Computed values

Task: estimate the PBEsol+DMFT result for NbGa (Cmcm).
Answer: electronic heat capacity coefficient γ 1.330 mJ/(mol K²)

Task: estimate the PBEsol+DMFT result for CoCu5 (C2/m).
Answer: electronic heat capacity coefficient γ 36.324 mJ/(mol K²)

Task: estimate the PBEsol+DMFT result for Co$_{6}$CuAg (Pmm2) (at 7.5 GPa).
Answer: electronic heat capacity coefficient γ 239.68 mJ/(mol K²)

Task: estimate the PBEsol+DMFT result for Rh$_{2}$PtNiAl$_{4}$ (R$\bar{3}$m).
Answer: electronic heat capacity coefficient γ 11.344 mJ/(mol K²)

Task: estimate the PBEsol+DMFT result for VSn$_{2}$S$_{2}$Se$_{4}$ (P3m1).
Answer: electronic heat capacity coefficient γ 87.102 mJ/(mol K²)

Task: estimate the PBEsol+DMFT result for Mo$_{2}$Co$_{2}$PtNi (P4/mmm).
Answer: electronic heat capacity coefficient γ 17.904 mJ/(mol K²)

Q: What does PBEsol+DMFT give for Sc$_{3}$Pd$_{2}$Ga (P4/mmm)?
A: The electronic heat capacity coefficient γ is 9.264 mJ/(mol K²).

Q: What does PBEsol+DMFT give for Ni$_{9}$ZnSb$_{2}$ (I4/mmm) (I4/mmm order with 56% unlike pairs)?
A: The electronic heat capacity coefficient γ is 28.33 mJ/(mol K²).

Task: estimate the PBEsol+DMFT result for Ca$_{2}$Rh (I4/mcm).
Answer: electronic heat capacity coefficient γ 4.164 mJ/(mol K²)

Q: What does PBEsol+DMFT give for ZrTiCo2Si2 (Imma)?
A: The electronic heat capacity coefficient γ is 16.800 mJ/(mol K²).

Task: estimate the PBEsol+DMFT result for Pb3Nb2TiO9 (P-3m1).
Answer: electronic heat capacity coefficient γ 16.12 mJ/(mol K²)

Task: estimate the PBEsol+DMFT result for NbMoPtNi (Pmmm).
Answer: electronic heat capacity coefficient γ 8.540 mJ/(mol K²)

Q: What does PBEsol+DMFT give for RuCo$_{2}$Ni$_{2}$Al$_{5}$ (Amm2)?
A: The electronic heat capacity coefficient γ is 17.77 mJ/(mol K²).

Task: estimate the PBEsol+DMFT result for TiMoPt2Al4 (Pmm2).
Answer: electronic heat capacity coefficient γ 15.768 mJ/(mol K²)

Task: estimate the PBEsol+DMFT result for Hf$_{4}$TiAl$_{3}$ (Fmmm).
Answer: electronic heat capacity coefficient γ 27.664 mJ/(mol K²)

Q: What does PBEsol+DMFT give for Co$_{3}$Al$_{2}$ (P4/mmm)?
A: The electronic heat capacity coefficient γ is 34.990 mJ/(mol K²).